Calculations on a substitutional bismuth impurity at the titanium site (BiTi) in MgLu<sub>2</sub>TiO<sub>6</sub> (P2<sub>1</sub>/c, #14) (1 of 4 replaced) with DFT-PBEsol yield a substitution energy of 8.29 eV. Calculations on Co<sub>4</sub>SnS<sub>8</sub> (F-43m, #216) with DFT (r2SCAN) yield an average atomic basin volume of cobalt from Bader analysis of 9.4 Å^3, an average atomic basin volume of tin from Bader analysis of 19.1 Å^3 and an average atomic basin volume of sulfur from Bader analysis of 21.8 Å^3. With DFT-PBEsol, we obtain for TaNbP<sub>2</sub>O<sub>10</sub> (Amm2, #38) a polycrystalline transverse sound velocity of 3.039 km s⁻¹ and a θ<sub>D</sub> from elastic constants of 427.5 K. With DFT (r2SCAN), we obtain for CaCu<sub>2</sub>Ge<sub>2</sub> (I4/mmm, #139) an average QTAIM charge of Ca of 1.40 e, an average QTAIM charge of Cu of -0.14 e and an average QTAIM charge of Ge of -0.56 e. Calculations on CuInAl<sub>3</sub>GaS<sub>8</sub> (R3m, #160) with DFT-PBEsol yield an effective mass of electrons of 0.17 m₀. Calculations on AgC<sub>3</sub>N<sub>2</sub>H<sub>6</sub>S (P-1, #2) with r2SCAN+rVV10 yield a 24 component of the elastic stiffness tensor in Voigt notation of -5.4 GPa, a 25 component of the elastic stiffness tensor in Voigt notation of -1.9 GPa, a 26 component of the elastic stiffness tensor in Voigt notation of -2.9 GPa, a 34 component of the elastic stiffness tensor in Voigt notation of 0.2 GPa, a 35 component of the elastic stiffness tensor in Voigt notation of 0.8 GPa and a 36 component of the elastic stiffness tensor in Voigt notation of -1.3 GPa. Calculations on RuCuAl<sub>2</sub> (Cmme, #67) with r2SCAN+rVV10 (remark: doubtful: it includes the strain energy of another functional's geometry) yield an enthalpy of formation of -0.53 eV per atom. Calculations on the CoPt(101)/CaMg<sub>2</sub>Bi<sub>2</sub>(0001) interface with r2SCAN+rVV10 (remark: this method failed a lab check: work of separation) yield a work of separation W<sub>sep</sub> of 1.84 J/m^2. With DFT (r2SCAN), we obtain for Hf3Ru5B2 (P4/mbm) a NN Ru–B separation of 2.20 angstrom, a NN Hf–Ru separation of 2.69 angstrom and a NN Hf–B separation of 2.71 angstrom. With AM05, we obtain for lithium zinc phosphate (LiZnPO<sub>4</sub>) (I-4, #82) an enthalpy of formation of -2.09 eV per atom. With DFT (r2SCAN), we obtain for Mg<sub>6</sub>Ag<sub>3</sub>Zn (P2<sub>1</sub>/m, #11) a (ρλ)_max (worst transport axis) of 15.0 ×10⁻¹⁶ Ω m². Calculations on ordered UGa<sub>1.5</sub>Al<sub>0.5</sub> (P6<sub>3</sub>/mmc, #194) with DFT (r2SCAN) yield an unscreened plasma frequency of 2.27 eV, an rms Fermi velocity ⟨v_F²⟩^(1/2) of 3.03 ×10⁵ m/s, a resistivity–mean free path product (ρλ) of 34.3 ×10⁻¹⁶ Ω m², an ω<sub>p</sub>,min of 2.16 eV, a max. plasma freq. of 2.47 eV and a ρ × λ (best axis) of 27.0 ×10⁻¹⁶ Ω m². With DFT (r2SCAN), we obtain for LaRh<sub>2</sub>Ga (Pmmn, #59) a bulk elastic modulus of 98 GPa. With WC, we obtain for Zn<sub>2</sub>Cu (P4/nmm, #129) an electronic DOS in a window of about ±0.2 eV centered on the Fermi energy of 0.215 states/eV per atom. With r2SCAN+rVV10, we obtain for Cmcm ZrSi2(010) on P2/c Lu2WO6(101) a d<sub>min</sub> (film–substrate) of 2.00 angstrom and an interfacial dipole energy of -0.48 eV. Calculations on TaMoSi (P-62m) with DFT (r2SCAN) yield an average atomic basin volume of tantalum from Bader analysis of 14.3 Å^3, an average atomic basin volume of molybdenum from Bader analysis of 16.0 Å^3 and an average atomic basin volume of silicon from Bader analysis of 15.4 Å^3.